Computed values

r²SCAN+rVV10 gives trigonal GST a volume of the conventional unit cell of 268.8 Å³, a number of atoms in the cell of 9 and a volume per atom of 29.87 Å³. r²SCAN predicts that Y4Ce3O12 (P1, #1) has a volume of the conventional unit cell of 274.4 Å³ and a number of formula units Z of 1. r²SCAN+U gives La2MgNiO5 (Pnma) a volume of the conventional unit cell (Z = 4) of 488.5 Å³. PBEsol predicts that Ni2ZnSi2 (I4/mmm, #139) has a volume of the conventional unit cell (10 atoms) of 131.9 Å³ and a volume per atom of 13.19 Å³.